compound	symmetry	case	functional	remark	result
Sc6Zn4CdSi	Cmmm, No. 65	-	GGA-PBEsol	-	elastic Debye temperature 367.9 K
melt-quenched amorphous B2O3-SiO2-Al2O3-BaO (30.9 mol% BaO, 17.4 mol% B2O3 and 16.8 mol% Al2O3, balance SiO2)	-	-	r²SCAN	a learned potential made the glass	static dielectric constant 7.567
Rh3Zn2Sn	P-3m1	-	r²SCAN	-	formation energy -0.54 eV/atom
TiPd3Be2	P4/mmm, No. 123	-	r²SCAN	-	wavelength (dip in reflectance) 470 nm; reflectance (dip in reflectance) 48 %
Mg4Pt3AuAlGa	P1	-	PET-OMat-S (machine-learned potential)	-	formation energy -0.72 eV/atom
PbxBa1−xTe (x = 0.743)	Fm-3m, No. 225	random solid solution	r2SCAN+rVV10	-	mixing energy 23.6 meV/atom; interaction parameter 0.247 eV per shared site; density 7.21 g/cm³; volume above Vegard's law 0.3 %
half-Heusler HfPtGe	F-43m, No. 216	-	r²SCAN	-	shear modulus 67.9 GPa; Young's modulus 179 GPa; Poisson ratio 0.32; density 12.8 g/cm³; hydrostatic bulk modulus 164 GPa; universal anisotropy index 0.41
BiZnF5	C2/c, No. 15	-	r2SCAN shifted to the HSE06 gap with spin–orbit coupling	-	onset of direct absorption at 1 per μm 4.80 eV; calculated onset above band gap 0.03 eV; onset of direct absorption at 10 per μm 4.95 eV; direct absorption at 589 nm 0.00 per μm; efficiency of an ideal solar cell 0.5 μm thick by direct absorption 0.0 %
BaMg5	P6/mmm, No. 191	-	r²SCAN	-	interband ε2 (0.5 eV) 51; interband ε2 (0.75 eV) 34; interband ε2 (1 eV) 32; interband ε2 (1.25 eV) 34; interband ε2 (1.5 eV) 33; interband ε2 (2 eV) 16
Cu4P	I4/m	on the lattice of Cu4As	HSE	-	lowest optical phonon at the zone centre (negative if imaginary) -51.31 cm⁻¹
As2Se3	P-3m1, No. 164	(0001) surface, Se termination above As, from the bulk band edges	HSE	-	surface electron affinity 4.52 eV
ZrTe	P-6m2, No. 187	-	GGA-PBEsol	-	bulk modulus 105 GPa
BaMgAs2	I4/mmm, No. 139	-	r2SCAN+rVV10	-	electrons per atom (filled shells, Ba 5p) 6.0; band centre from the Fermi level (filled shells, Ba 5p) -13.14 eV; electrons per atom (filled shells, As 4s) 1.8; band centre from the Fermi level (filled shells, As 4s) -10.02 eV; electrons per atom (filled shells, As 4p) 4.4; band centre from the Fermi level (filled shells, As 4p) -1.98 eV
Ag3PuCl6	R-3, No. 148	-	r2SCAN+rVV10	-	electron mass (in the ab plane) 34 m_e; electron mass (along c) 24 m_e
high-temperature monoclinic BiPO4	-	small electron polaron	r²SCAN	-	trapping energy 0.85 eV; level below conduction band 2.39 eV; distortion energy 1.54 eV; hopping barrier 0.56 eV
Co2MnSi(110)/MoO3(100)	-	-	r2SCAN+rVV10	-	shortest distance across 1.79 Å; interface dipole -1.77 eV
BaSr2Co3O6	C2, No. 5	-	MACE-MPA-0 (machine-learned potential)	-	lowest optical phonon at the zone centre (negative if imaginary) 56.81 cm⁻¹
YRu2Al2B	P4/mmm, No. 123	-	r²SCAN	-	interband ε2 (3 eV) 12; interband ε2 (5 eV) 8.8
Td-MoTe2/ZrS2 monolayer junction	-	-	r2SCAN+rVV10	-	unrelaxed work of separation 0.252 J/m²; spacing 3.32 Å; work function of the contact 4.78 eV; change of vacuum level on adding the sheet 0.544 eV
1T-CrTe2	-	-	DFT-LDA	doubtful	magnetocrystalline anisotropy (positive for an easy axis) -0.252 meV/atom
Sc2V3O8	P-1, No. 2	-	r2SCAN+U	-	electron mass (at 4° from c) 10 m_e; electron mass (at 43° from a) 28 m_e; electron mass (at 38° from the normal to the bc plane) 46 m_e
LaYOs4	F-43m, No. 216	-	vdW-DF-cx	doubtful: it includes the strain energy of another functional's geometry	formation energy -0.12 eV/atom
Cs2CdZnP2	Ibam, No. 72	-	r2SCAN+rVV10	-	mean Bader basin volume (Cs) 35.7 Å³; mean Bader basin volume (Cd) 19.2 Å³; mean Bader basin volume (Zn) 14.3 Å³; mean Bader basin volume (P) 29.6 Å³
NaNb3Te4O16	P21/m, No. 11	-	r2SCAN shifted to the HSE06 gap	-	refractive index at 589 nm (at 20° from a) 2.19; refractive index at 589 nm (at 33° from c) 2.28; refractive index at 589 nm (along b) 2.39